First-principles data

Formula & Symmetry & Method & Lowest q = 0 optical phonon frequency ν$_{opt}$ (minus sign if imaginary) [1/cm] \\
\hline
MoSTe & R3m & rVV10 & 152.7 \\